RbAlSe2 (I-4m2)
functional: r2SCAN+rVV10
density: 4.16 g/cm³
energy above competing phases: 78 meV/atom
cohesive energy: 3.77 eV/atom

BaPbTi2O6 (Cm), keeping the BaPbZr2O6 lattice
functional: GGA-PBEsol
remark: doubtful: a control may not isolate what it is meant to, or may not be quite as described
calculated smallest direct gap: 3.256 eV